With DFT (r2SCAN), we obtain for Al1 Ga1 In2 N2 P2 [Amm2] a unit-cell volume of 279.9 Å³, a number of formula units Z of 2 and a volume per atom of 17.49 Å³.
With PBEsol+D3, we obtain for Au1 La2 Li1 O2 Se2 [P-4m2] a cell volume V of 147.5 Å³, a number of atoms in the cell of 8 and a volume per atom of 18.43 Å³.
Calculations on Ca2 Ga3 Si1 [Cm] with DFT (r2SCAN) yield a unit cell volume (12 atoms) of 249.5 Å³ and a volume per atom of 20.79 Å³.
Calculations on B2 Be1 O4 [P2<sub>1</sub>/m] with DFT (r2SCAN) yield a cell volume of 99.82 Å³, a number of formula units Z of 2 and a volume per atom of 7.130 Å³.
With DFT (r2SCAN), we obtain for B2 FeCo [Pm-3m] a unit cell volume (Z = 1) of 22.85 Å³.
Calculations on ordered CuAl<sub>0.5</sub>In<sub>0.5</sub>Te<sub>2</sub> [I-4] with DFT-PBEsol yield a unit cell volume of 450.0 Å³ and a number of atoms in the cell of 16.
Calculations on B1 Ga1 In1 P3 [P3m1] with hybrid DFT (HSE06) yield a cell volume V (Z = 1) of 113.8 Å³.
Calculations on Heusler MnCo<sub>2</sub>Si [Fm-3m] with DFT-PBE yield a conventional cell volume (Z = 4) of 179.4 Å³.